First-principles data

Calculations on ZnGa6Sn2 in No. 12 with DFT-r2SCAN yield a N_3d(EF) of Zn in states/(eV·Zn atom) of 0.020, a N_4s(EF) of Ga in states/(eV·Ga atom) of 0.12, a N_4p(EF) of Ga in states/(eV·Ga atom) of 0.30, a N_5s(EF) of Sn in states/(eV·Sn atom) of 0.097 and a N_5p(EF) of Sn in states/(eV·Sn atom) of 0.35. Calculations on Bi2SbTe3 in No. 164 with r2SCAN+rVV10 yield a N_6s(EF) of Bi in states/(eV·Bi atom) of 0.002, a N_6p(EF) of Bi in states/(eV·Bi atom) of 0.017, a N_5s(EF) of Sb in states/(eV·Sb atom) of 0.001, a N_5p(EF) of Sb in states/(eV·Sb atom) of 0.039, a N_5s(EF) of Te in states/(eV·Te atom) of 0.004 and a N_5p(EF) of Te in states/(eV·Te atom) of 0.007. Calculations on YNi5Al7 in No. 44 with DFT-r2SCAN yield a N_4d(EF) of Y in states/(eV·Y atom) of 0.50, a N_3d(EF) of Ni in states/(eV·Ni atom) of 0.38 and a N_3p(EF) of Al in states/(eV·Al atom) of 0.20. Calculations on SnBiP in No. 12 with r2SCAN+rVV10 yield a N_5s(EF) of Sn in states/(eV·Sn atom) of 0.12, a N_5p(EF) of Sn in states/(eV·Sn atom) of 0.29, a N_6s(EF) of Bi in states/(eV·Bi atom) of 0.043, a N_6p(EF) of Bi in states/(eV·Bi atom) of 0.51 and a N_3p(EF) of P in states/(eV·P atom) of 0.18.